Computed values

Within r²SCAN, 99Ru Mössbauer spectroscopy of tetragonal TaRuRh2 [P4/mmm, #123] is found to have a ruthenium isomer shift referenced to metallic ruthenium of -0.05 mm/s, a Ru quadrupole coupling constant of -0.15 mm/s, a principal EFG component Vzz at the Ru site of -1.88 ×10²¹ V/m² and an electric field gradient asymmetry η at the ruthenium nucleus of 0.00.